Formula & Space group & Method & Remark & Result \\
\hline
Hg4P6N12O & I-43m & BEEF-vdW & - & volume of the conventional unit cell 615.4 Å³; number of formula units Z 2 \\
PdBa$_{2}$ & Fm-3m & r2SCAN+rVV10 & - & unit-cell volume (Z = 4) 454.8 Å³; volume per atom 37.90 Å³ \\
SnPt$_{4}$Y$_{4}$Ge$_{3}$ & P-43m & PBEsol & - & volume of the conventional unit cell 264.7 Å³; number of atoms in the cell 12 \\
FeAsS (iron arsenic sulfide) & P2$_{1}$/c & PET-OMat-S (machine-learned potential) & - & unit cell volume 173.8 Å³; number of atoms in the cell 12; volume per atom 14.48 Å³ \\
Ni$_{3}$LaGe$_{2}$ & P6$_{3}$/mmc & r2SCAN & - & unit cell volume 194.0 Å³; number of atoms in the cell 12 \\
sperrylite (platinum diarsenide) & - & revTPSS & - & volume of the unit cell (Z = 4) 214.7 Å³ \\
Ta5GaSn2 & I4/mcm & r2SCAN & - & cell volume V 578.9 Å³; number of formula units Z 4 \\
WTaS$_{3}$Te & P3m1 & r2SCAN+rVV10 & - & volume of the unit cell (Z = 1) 122.9 Å³ \\
Tl2InSbS4 & P-42c & LDA & - & conventional cell volume (Z = 2) 413.7 Å³; volume per atom 25.85 Å³ \\
D03 GaFe$_{3}$ & - & LAK & - & unit-cell volume (Z = 4) 209.8 Å³ \\
Ta3Ni4 & I4/mmm & EAM (force field) & doubtful: it relaxed to a cell whose proportions differ from the given one's by over 8% & unit-cell volume 189.5 Å³; number of atoms in the cell 14; volume per atom 13.54 Å³ \\
CdTe (cadmium telluride) & - & Stillinger-Weber (force field) & - & unit cell volume 275.4 Å³; number of formula units Z 4 \\
B₂Se₄Zn & #82 & r2SCAN & - & conventional cell volume (14 atoms) 261.9 Å³ \\
Mo$_{4}$Pr$_{2}$O$_{15}$ & P-1 & HSE06 & - & unit cell volume 666.1 Å³; number of formula units Z 2; volume per atom 15.86 Å³ \\
Pb$_{5}$Au$_{2}$ & R-3m & HSE06 & - & unit cell volume (hexagonal axes) 612.5 Å³; number of atoms in the cell 21 \\
Ru$_{2}$TaHf & Fm-3m & r2SCAN & - & unit-cell volume 259.7 Å³; number of atoms in the cell 16; volume per atom 16.23 Å³ \\
Au2O3 & Fdd2 & SevenNet-0 (machine-learned potential) & - & conventional cell volume (40 atoms) 568.1 Å³ \\
Ag2Cu5 & I4/mmm & MACE-MPA-0 (machine-learned potential) & - & unit cell volume 193.0 Å³; number of formula units Z 2 \\
NbMoO4 & P212121 & r2SCAN+U & - & volume of the unit cell (Z = 4) 300.7 Å³ \\
CrFeTe$_{5}$ & Pnnm & r2SCAN+rVV10 & - & conventional cell volume (28 atoms) 742.0 Å³ \\
Tl4MgTe3 & I4/mcm & r2SCAN+rVV10 & - & cell volume 976.0 Å³; number of formula units Z 4; volume per atom 30.50 Å³ \\
GeSi$_{2}$O$_{6}$ & P2$_{1}$2$_{1}$2$_{1}$ & r2SCAN & - & unit cell volume 518.4 Å³; number of atoms in the cell 36 \\
TiHf$_{2}$Se$_{4}$S$_{2}$ & C2/m & rVV10 & - & unit cell volume (Z = 2) 428.6 Å³ \\
GeSi$_{13}$ & Cm & GFN1-xTB (tight binding) & - & volume of the conventional unit cell 619.9 Å³; number of formula units Z 2 \\
AgSrBaSbO₆ & No. 82 & MACE-MPA-0 (machine-learned potential) & - & unit cell volume 297.7 Å³; number of atoms in the cell 20 \\
BiBa$_{4}$As & Cmcm & PET-OMAD-S (machine-learned potential) & - & cell volume V (Z = 4) 952.8 Å³ \\
Ti6AlSiC4 & P-6m2 & PET-OMAD-S (machine-learned potential) & - & unit cell volume (12 atoms) 145.0 Å³ \\
NiWB & Cmcm & PET-OMat-S (machine-learned potential) & - & volume of the conventional unit cell (12 atoms) 127.3 Å³; volume per atom 10.61 Å³ \\
AlPdRh$_{2}$Si$_{2}$ & Pnma & r2SCAN & - & volume of the conventional unit cell 345.1 Å³; number of formula units Z 4; volume per atom 14.38 Å³ \\
Ba2P2O7 & C2/m & r2SCAN & - & volume of the conventional unit cell (Z = 2) 365.6 Å³ \\
InAlTi$_{4}$N$_{2}$ & P-6m2 & PET-OMAD-S (machine-learned potential) & - & conventional cell volume 107.5 Å³; number of atoms in the cell 8 \\
AlLiB$_{14}$ & Imma & r2SCAN & - & volume of the conventional unit cell 489.6 Å³; number of atoms in the cell 64; volume per atom 7.650 Å³ \\